orthorhombic DyCuS2 in Pnma was studied in r2SCAN, where its vib. entropy (50 K) equals 18.4 J/(mol K), its vib. entropy (100 K) equals 50.0 J/(mol K), its vib. entropy (200 K) equals 101.6 J/(mol K), its vib. entropy (298 K) equals 137.6 J/(mol K), its vib. entropy (600 K) equals 204.4 J/(mol K) and its vib. entropy (1000 K) equals 254.8 J/(mol K).
Na5NpO6 in C2/m was studied in r2SCAN, where its vib. entropy (50 K) equals 18 J/(mol K), its vib. entropy (100 K) equals 67 J/(mol K), its vib. entropy (200 K) equals 179 J/(mol K), its vib. entropy (298 K) equals 271 J/(mol K), its vib. entropy (600 K) equals 461 J/(mol K) and its vib. entropy (1000 K) equals 608 J/(mol K).
Within r2SCAN, orthorhombic potassium calcium fluoride (KCaF3) in Pnma is found to have a vib. entropy (50 K) of 15.5 J/(mol K), a vib. entropy (100 K) of 49.0 J/(mol K), a vib. entropy (200 K) of 108.5 J/(mol K), a vib. entropy (298 K) of 151.5 J/(mol K), a vib. entropy (600 K) of 233.5 J/(mol K) and a vib. entropy (1000 K) of 296.5 J/(mol K).
CsBr3 in Pnma was studied in r²SCAN+rVV10, where its vib. entropy (50 K) equals 57.2 J/(mol K), its vib. entropy (100 K) equals 110.4 J/(mol K), its vib. entropy (200 K) equals 174.0 J/(mol K), its vib. entropy (298 K) equals 212.8 J/(mol K), its vib. entropy (600 K) equals 282.0 J/(mol K) and its vib. entropy (1000 K) equals 332.8 J/(mol K).
Within r²SCAN+rVV10, RhSbSe4 in C2/m is found to have a vib. entropy (50 K) of 20.4 J/(mol K), a vib. entropy (100 K) of 67.8 J/(mol K), a vib. entropy (200 K) of 148.8 J/(mol K), a vib. entropy (298 K) of 203.4 J/(mol K), a vib. entropy (600 K) of 304.8 J/(mol K) and a vib. entropy (1000 K) of 381.0 J/(mol K).
Within r²SCAN+U, orthorhombic V3O5F in Pmn2_1 is found to have a vib. entropy (50 K) of 3.6 J/(mol K), a vib. entropy (100 K) of 23.4 J/(mol K), a vib. entropy (200 K) of 85.5 J/(mol K), a vib. entropy (298 K) of 145.8 J/(mol K), a vib. entropy (600 K) of 279.0 J/(mol K) and a vib. entropy (1000 K) of 388.8 J/(mol K).
monoclinic Ge(BF4)2 in C2 was studied in r²SCAN+rVV10, where its vib. entropy (50 K) equals 30 J/(mol K), its vib. entropy (100 K) equals 82 J/(mol K), its vib. entropy (200 K) equals 172 J/(mol K), its vib. entropy (298 K) equals 241 J/(mol K), its vib. entropy (600 K) equals 394 J/(mol K) and its vib. entropy (1000 K) equals 524 J/(mol K).
cubic Tm3Au3Sb4 in I-43d was studied in r2SCAN, where its vib. entropy (50 K) equals 81 J/(mol K), its vib. entropy (100 K) equals 201 J/(mol K), its vib. entropy (200 K) equals 357 J/(mol K), its vib. entropy (298 K) equals 453 J/(mol K), its vib. entropy (600 K) equals 625 J/(mol K) and its vib. entropy (1000 K) equals 752 J/(mol K).
Within r2SCAN, apatite-type barium bromophosphate (Ba5(PO4)3Br) is found to have a vib. entropy (50 K) of 63 J/(mol K), a vib. entropy (100 K) of 187 J/(mol K), a vib. entropy (200 K) of 380 J/(mol K), a vib. entropy (298 K) of 523 J/(mol K), a vib. entropy (600 K) of 825 J/(mol K) and a vib. entropy (1000 K) of 1073 J/(mol K).
Within r2SCAN, calcite CaCO3 in R-3c is found to have a vib. entropy (50 K) of 7.0 J/(mol K), a vib. entropy (100 K) of 25.5 J/(mol K), a vib. entropy (200 K) of 62.0 J/(mol K), a vib. entropy (298 K) of 90.5 J/(mol K), a vib. entropy (600 K) of 155.0 J/(mol K) and a vib. entropy (1000 K) of 211.0 J/(mol K). In experiments on it, the standard entropy is 92.68 J/(mol K) (calcite, 298.15 K).
tetragonal Ag2MgSnS4 in P-42m was studied in r2SCAN, where its vib. entropy (50 K) equals 55.2 J/(mol K), its vib. entropy (100 K) equals 117.6 J/(mol K), its vib. entropy (200 K) equals 216.0 J/(mol K), its vib. entropy (298 K) equals 286.4 J/(mol K), its vib. entropy (600 K) equals 419.2 J/(mol K) and its vib. entropy (1000 K) equals 519.2 J/(mol K).
rhombohedral Na6WO6 in R-3 was studied in r2SCAN, where its vib. entropy (50 K) equals 14 J/(mol K), its vib. entropy (100 K) equals 61 J/(mol K), its vib. entropy (200 K) equals 176 J/(mol K), its vib. entropy (298 K) equals 272 J/(mol K), its vib. entropy (600 K) equals 473 J/(mol K) and its vib. entropy (1000 K) equals 633 J/(mol K).